Calculated properties

compound  symmetry  system  theory  remark  result
hexagonal vanadium diboride  -  -  MS2  -  magnetization M 0.00 μB/atom
trigonal Al₂Ba₃O₉Ti  P3̄m1, #164  -  MACE-MPA-0 (machine-learned potential)  -  E_f -2.84 eV atom⁻¹
C3H5LiO4  P21/c  -  r2SCAN+rVV10  -  effective mass of electrons 7.90 m_0
orthorhombic Ba₃Pd  Pnma, #62  -  DFT-r2SCAN  -  atomic volume 46.3 Å³ per atom
orthorhombic AlLa₂Sn₂  Immm, #71  -  DFT-r2SCAN  -  computed band gap including spin-orbit coupling 0.00 eV
hexagonal As₄Rh₆Sc  P6̄m2, #187  neutral V_Rh center (4-fold site), 33-atom cell  DFT-r2SCAN  -  DOS near E_F (about ±0.4 eV) 0.493 states/eV per atom
triclinic CrF₆O₂Sb  P1̄, #2  -  DFT-HSE06  -  computed VBM–CBM gap 2.81 eV
La10Si3Sb3  P-62m  -  DFT-r2SCAN  -  local magnetic moment on Si -0.07 Bohr magnetons
orthorhombic Mo₅NbV₂W  Cmc2₁, #36  -  DFT-r2SCAN  -  occupation n_4d per Nb atom 4.3; centroid of the occupied Nb 4d PDOS (E_F = 0) -2.16 eV; occupation n_3d per V atom 3.8; centroid of the occupied V 3d PDOS (E_F = 0) -1.62 eV; occupation n_5d per W atom 4.9; centroid of the occupied W 5d PDOS (E_F = 0) -2.55 eV
tetragonal BaEu₃Zn₂  P4mm, #99  -  DFT-PBEsol  -  magnetization M 3.64 μB/atom
tetragonal As₄BeSn₂Zn  I4̄, #82  temperature: 300  derived from AMSET without the carriers' screening of phonons (r2SCAN's bands fitted to HSE06's, with spin-orbit coupling), and from the phonons' Boltzmann equation (r2SCAN)  -  peak n-type ZT at 300 K with the calculated lattice thermal conductivity 0.0312
gamma′-Fe₃NNi  -  -  r2SCAN+rVV10  -  E_f -0.07 eV atom⁻¹
orthorhombic FeO₄RhZn  Imma, #74  -  r2SCAN+U and HSE06  -  ε(0) 13.4
orthorhombic Cu₃FeHf₄  Pmmm, #47  -  DFT-r2SCAN  -  shear modulus 45.8 GPa; Young's modulus of elasticity 124 GPa; Poisson's ratio 0.35; volumetric mass density 12.1 g/cm³; B 137 GPa; universal anisotropy 0.26
monoclinic CrF₆U  C2/m, #12  -  r2SCAN+U  -  ΔE_hull 85 meV per atom; volumetric mass density 4.53 g/cm³
I-4 Ti3Ge(110) on Cmc21 Si2N2O(110)  -  -  r2SCAN+rVV10  this method failed a lab check: work of separation  work of separation (WoS) 2.74 J m-2
rhombohedral Na₂Nb₄O₁₁  R3̄c, #167  -  DFT-r2SCAN  -  energy separation between the two highest valence bands 0.00 eV
monoclinic AsF₄KO  P2₁/c, #14  -  DFT-r2SCAN  -  energy separation between the two highest valence bands 0.00 eV
monoclinic O₁₆P₄V₃  P2₁/c, #14  -  r2SCAN+U shifted to the HSE06 gap  -  n(0) 1.90; optical dielectric constant 3.61; 589 nm refractive index 1.99; long-wavelength Δn 0.087; Δn(589 nm) 0.080; optical absorption edge at 1 μm⁻¹ (direct transitions only) 2.69 eV
rhombohedral Lu₃O₆Sc  R3̄, #148  Hᵢ center, in the growth that favours it most  r2SCAN with HSE06 band edges  -  midgap formation energy 1.35 eV
Mn₃NPt antiperovskite  -  -  MACE-MPA-0 (machine-learned potential)  not the ground state  E_f -0.42 eV atom⁻¹
monoclinic HMoO₉S₂  P2₁/c, #14  -  r2SCAN+U+rVV10  -  in-plane electron mass 50 m_0; density-of-states mass of conduction electrons 18 m_0; effective density of states in the conduction band at 300 K 1.9e+21 cm⁻³; energy separation to the next conduction band of the same spin 0.00 eV; in-plane effective mass of holes 45 m_0; m_h* (DOS) 19 m_0
orthorhombic BiLuO₃  Pnma, #62  -  DFT-r2SCAN  -  electron Fröhlich coupling constant 2.17; electron polaron binding energy E_p 127 meV; conduction-band polaron mass 1.1 m_0; Frohlich coupling strength for holes 3.24; polaronic binding energy of a hole 192 meV; hole-polaron mass m_pol 3.4 m_0
rhombohedral Al₄As₄SZn  R3m, #160  -  MACE-MPA-0 (machine-learned potential)  -  bulk modulus K 78 GPa
monoclinic Cl₁₄CsV  C2, #5  -  DFT-HSE06  -  computed VBM–CBM gap 0.99 eV
tetragonal Cu₂HfS₄Zn  P4̄2m, #111  -  PET-OMAD-S (machine-learned potential)  -  arithmetic mean of the Voigt and Reuss shear moduli 19.24 GPa; Hill-averaged Young's modulus 53.58 GPa; elastic stiffness coefficient c11 103.3 GPa; elastic stiffness coefficient c12 78.36 GPa; elastic stiffness coefficient c13 73.12 GPa; elastic stiffness coefficient c33 94.06 GPa
trigonal antimony telluride  P3̄m1, #164  temperature: 300, bands: hse06, carriers: holes, doping: 19  phonons at Γ and the response to a field (r2SCAN+rVV10)  -  low-frequency dielectric constant used as input to AMSET 97.1; effective energy of the polar optical phonons 18 meV
(303̄2)-oriented hexagonal ErIrSn surface  P6̄2m, #189  -  DFT-r2SCAN  -  E_vac − E_F 3.98 eV
Ba6PdPtIn  P312  -  DFT-r2SCAN  metallic, and in good metals electrons carry most of the heat  bulk/shear modulus ratio 2.40; longitudinal wave velocity 2.43 km s⁻¹; shear sound velocity 1.26 km s⁻¹; Debye velocity 1.41 km s⁻¹; T_D 115 K; minimum phonon thermal conductivity 0.21 W m-1 K-1
hexagonal Fe₃Ge₂Mn₃  P6̄m2, #187  Al_Ge center (site 1 of 2), 1 in 6  DFT-HSE06  doubtful: the cells may be in different spin or electronic states, so their differences needn't come from the stated change  DOS near E_F (about ±0.4 eV) 0.324 states/eV per atom; spin polarization ratio near the Fermi energy -22.08 %; net magnetic moment of the simulation cell (spin only) 60.65 Bohr magnetons; maximum local spin moment 3.904 Bohr magnetons
(001)-oriented cubic CmAs surface  Fm3̄m, #225  14.5 Å film  DFT-HSE06  -  DOS near E_F (about ±0.2 eV) 0.065 states/eV per atom; spin polarization ratio near the Fermi energy 91.37 %; maximum local spin moment 6.816 Bohr magnetons
hexagonal titanium monosulfide  P6̄m2, #187  at 8 GPa  DFT-PBEsol  -  DOS near E_F (about ±0.2 eV) 0.167 states/eV per atom; Fermi velocity averaged over the Fermi surface 2.305 10⁵ m/s